Computed values

[r2SCAN+rVV10] Ga3AsSe3 in #8: ⟨q_Bader⟩(Ga) = 0.96 e, ⟨q_Bader⟩(As) = -0.76 e, ⟨q_Bader⟩(Se) = -0.71 e
[r²SCAN] Mg3Rh2Si3 in Pnma: ⟨q_Bader⟩(Mg) = 1.60 e, ⟨q_Bader⟩(Rh) = -2.12 e, ⟨q_Bader⟩(Si) = -0.19 e
[r²SCAN] Hf4ZnGa3 in #25: ⟨q_Bader⟩(Hf) = 1.38 e, ⟨q_Bader⟩(Zn) = -1.31 e, ⟨q_Bader⟩(Ga) = -1.40 e
[r²SCAN] Ba3LaAg4 in Pm: ⟨q_Bader⟩(Ba) = 1.09 e, ⟨q_Bader⟩(La) = 1.23 e, ⟨q_Bader⟩(Ag) = -1.13 e
[r²SCAN] MgZr in #59: ⟨q_Bader⟩(Mg) = 0.71 e, ⟨q_Bader⟩(Zr) = -0.71 e
[r²SCAN] CoNi2Pt in #25: ⟨q_Bader⟩(Co) = 0.40 e, ⟨q_Bader⟩(Ni) = 0.11 e, ⟨q_Bader⟩(Pt) = -0.62 e
[r2SCAN+U] LaMnGaO5 in #55: ⟨q_Bader⟩(La) = 2.20 e, ⟨q_Bader⟩(Mn) = 2.01 e, ⟨q_Bader⟩(Ga) = 1.97 e, ⟨q_Bader⟩(O) = -1.24 e
[r²SCAN] FeCoP6 in #12: ⟨q_Bader⟩(Fe) = 0.43 e, ⟨q_Bader⟩(Co) = 0.20 e, ⟨q_Bader⟩(P) = -0.11 e
[r2SCAN+rVV10] Rb3PrAc2S6 in C2/m: ⟨q_Bader⟩(Rb) = 0.80 e, ⟨q_Bader⟩(Pr) = 1.98 e, ⟨q_Bader⟩(Ac) = 2.06 e, ⟨q_Bader⟩(S) = -1.42 e
[r²SCAN] Mo3Cr2MnB4 in #38: ⟨q_Bader⟩(Mo) = 0.68 e, ⟨q_Bader⟩(Cr) = 0.57 e, ⟨q_Bader⟩(Mn) = 0.72 e, ⟨q_Bader⟩(B) = -0.98 e
[r²SCAN] Ba3Ag3In8 in #71: ⟨q_Bader⟩(Ba) = 1.20 e, ⟨q_Bader⟩(Ag) = -0.44 e, ⟨q_Bader⟩(In) = -0.29 e
[r²SCAN] Ba3Ag2In3 in #63: ⟨q_Bader⟩(Ba) = 1.14 e, ⟨q_Bader⟩(Ag) = -0.78 e, ⟨q_Bader⟩(In) = -0.62 e
[r²SCAN] YAgSnS4 in #74: ⟨q_Bader⟩(Ag) = 0.49 e, ⟨q_Bader⟩(Y) = 2.05 e, ⟨q_Bader⟩(Sn) = 1.68 e, ⟨q_Bader⟩(S) = -1.06 e
[r2SCAN+U] Sr2InPuO6 in #14: ⟨q_Bader⟩(Sr) = 1.62 e, ⟨q_Bader⟩(In) = 1.96 e, ⟨q_Bader⟩(Pu) = 2.56 e, ⟨q_Bader⟩(O) = -1.29 e
[r²SCAN] Ba2SrZn2 in P4/mbm: ⟨q_Bader⟩(Ba) = 0.99 e, ⟨q_Bader⟩(Sr) = 0.79 e, ⟨q_Bader⟩(Zn) = -1.38 e
[r²SCAN] ScRhAl5 in #123: ⟨q_Bader⟩(Sc) = 1.33 e, ⟨q_Bader⟩(Rh) = -4.47 e, ⟨q_Bader⟩(Al) = 0.63 e
[r²SCAN] Nb5AlSb2 in #140: ⟨q_Bader⟩(Nb) = 0.52 e, ⟨q_Bader⟩(Al) = -0.28 e, ⟨q_Bader⟩(Sb) = -1.16 e
[r²SCAN] Ba5Cu2In in I4/mcm: ⟨q_Bader⟩(Ba) = 0.93 e, ⟨q_Bader⟩(Cu) = -1.25 e, ⟨q_Bader⟩(In) = -2.15 e
[r²SCAN] LaMgIrZn2 in #44: ⟨q_Bader⟩(La) = 1.48 e, ⟨q_Bader⟩(Mg) = 1.50 e, ⟨q_Bader⟩(Ir) = -1.88 e, ⟨q_Bader⟩(Zn) = -0.56 e
[r2SCAN+rVV10] C9H7ClN2 in P-1: ⟨q_Bader⟩(C) = 0.25 e, ⟨q_Bader⟩(H) = 0.07 e, ⟨q_Bader⟩(N) = -1.27 e, ⟨q_Bader⟩(Cl) = -0.24 e
[r²SCAN] Ca3Ag2Al7 in #166: ⟨q_Bader⟩(Ca) = 1.31 e, ⟨q_Bader⟩(Ag) = -1.42 e, ⟨q_Bader⟩(Al) = -0.16 e
[r²SCAN] Y4C7 in #14: ⟨q_Bader⟩(Y) = 1.93 e, ⟨q_Bader⟩(C) = -1.10 e
[r2SCAN+U+rVV10] RbCoIrCl6 in #5: ⟨q_Bader⟩(Rb) = 0.89 e, ⟨q_Bader⟩(Co) = 1.27 e, ⟨q_Bader⟩(Ir) = 1.07 e, ⟨q_Bader⟩(Cl) = -0.54 e
[r2SCAN+U] Mn5O8 in #12: ⟨q_Bader⟩(Mn) = 1.84 e, ⟨q_Bader⟩(O) = -1.15 e
[r²SCAN] Hf2VFeAl2 in #38: ⟨q_Bader⟩(Hf) = 1.07 e, ⟨q_Bader⟩(V) = -0.11 e, ⟨q_Bader⟩(Fe) = -1.59 e, ⟨q_Bader⟩(Al) = -0.21 e
[r²SCAN] Hf3MnCo8 in #160: ⟨q_Bader⟩(Hf) = 1.47 e, ⟨q_Bader⟩(Mn) = 0.41 e, ⟨q_Bader⟩(Co) = -0.60 e
[r²SCAN] CaLaCuAu in #216: ⟨q_Bader⟩(Ca) = 1.34 e, ⟨q_Bader⟩(La) = 1.37 e, ⟨q_Bader⟩(Cu) = -1.05 e, ⟨q_Bader⟩(Au) = -1.65 e
[r²SCAN] Mg3IrIn3 in #194: ⟨q_Bader⟩(Mg) = 1.51 e, ⟨q_Bader⟩(Ir) = -3.57 e, ⟨q_Bader⟩(In) = -0.32 e
[r²SCAN] YSc2PdO in #123: ⟨q_Bader⟩(Y) = 1.55 e, ⟨q_Bader⟩(Sc) = 1.39 e, ⟨q_Bader⟩(Pd) = -2.74 e, ⟨q_Bader⟩(O) = -1.58 e
[r²SCAN] K2ZnSnO4 in I-4: ⟨q_Bader⟩(K) = 0.84 e, ⟨q_Bader⟩(Zn) = 1.29 e, ⟨q_Bader⟩(Sn) = 2.32 e, ⟨q_Bader⟩(O) = -1.32 e
[r2SCAN+rVV10] Y6Te3SeS2 in #12: ⟨q_Bader⟩(Y) = 1.64 e, ⟨q_Bader⟩(Te) = -1.44 e, ⟨q_Bader⟩(Se) = -1.70 e, ⟨q_Bader⟩(S) = -1.91 e
[r²SCAN] Ni8Al2As in #71: ⟨q_Bader⟩(Ni) = -0.47 e, ⟨q_Bader⟩(Al) = 1.96 e, ⟨q_Bader⟩(As) = -0.16 e